Calculated properties

1. cubic magnesium stannide: DFT (PBEsol) volume of the conventional unit cell 307.0 Å³, number of formula units Z 4
2. La2Sc2InN5 [#160]: vdW-DF2 volume of the conventional unit cell (hexagonal axes, 30 atoms) 461.8 Å³
3. Sn2GeSiO8 [#35]: DFT (PBE) volume of the conventional unit cell (24 atoms) 260.6 Å³
4. RuCo2NiSi8 [#65]: r2SCAN meta-GGA volume of the conventional unit cell (24 atoms) 316.2 Å³
5. TiTa2Mo [#123]: WC volume of the conventional unit cell (Z = 1) 67.04 Å³, volume per atom 16.76 Å³
6. HgBeTe2 [I-42d]: HSE06 hybrid DFT volume of the conventional unit cell 446.7 Å³, number of formula units Z 4, volume per atom 27.92 Å³
7. TaMo2S4 [#12]: DFT (PBEsol) volume of the conventional unit cell (Z = 2) 224.6 Å³, volume per atom 16.04 Å³
8. Li2Pb3USe6 [#12]: r²SCAN+rVV10 volume of the conventional unit cell 625.4 Å³, number of atoms in the cell 24
9. Y2Th3MoO12 [P4/nbm]: r2SCAN meta-GGA volume of the conventional unit cell (36 atoms) 497.9 Å³, volume per atom 13.83 Å³
10. rock-salt cesium hydride [#225]: r²SCAN+rVV10 volume of the conventional unit cell (8 atoms) 248.3 Å³
11. Nb3Ge5As [C2]: PET-OMat-S (machine-learned potential) volume of the conventional unit cell (Z = 2) 298.2 Å³
12. Ag4CdHgBr8 [#38]: optB88-vdW volume of the conventional unit cell 866.8 Å³, number of atoms in the cell 28, volume per atom 30.96 Å³
13. lutetium hafnate [#12]: r2SCAN meta-GGA volume of the conventional unit cell 343.2 Å³, number of atoms in the cell 22
14. C14 Ta2Ni3Si: r2SCAN meta-GGA volume of the conventional unit cell (12 atoms) 154.0 Å³
15. zirconium triselenide [#11]: DFT (PBE) volume of the conventional unit cell 212.4 Å³, number of formula units Z 2
16. thallium arsenic selenide [#160]: r²SCAN+rVV10 volume of the conventional unit cell (hexagonal axes) 604.0 Å³, number of atoms in the cell 21
17. Ni3Sb2Se [#63]: r²SCAN+rVV10 volume of the conventional unit cell 392.4 Å³, number of atoms in the cell 24, volume per atom 16.35 Å³
18. HfBe2 [#191]: vdW-DF3-opt2 volume of the conventional unit cell (3 atoms) 38.78 Å³
19. Eu4PrGeSi2 [#140]: PBE+U volume of the conventional unit cell (32 atoms) 958.7 Å³
20. TaMoRh6 [#187]: r2SCAN meta-GGA volume of the conventional unit cell 113.7 Å³, number of formula units Z 1
21. Ti5In4Ga [P4/mmm]: SevenNet-0 (machine-learned potential) volume of the conventional unit cell 184.3 Å³, number of formula units Z 1
22. Li3TaO4 [C2/m]: DFT (PBEsol) volume of the conventional unit cell 148.4 Å³, number of atoms in the cell 16
23. KZnScTe3 [#38]: r2SCAN meta-GGA volume of the conventional unit cell 778.6 Å³, number of atoms in the cell 24
24. TiHf2Ga [#123]: r²SCAN-L volume of the conventional unit cell (Z = 1) 74.47 Å³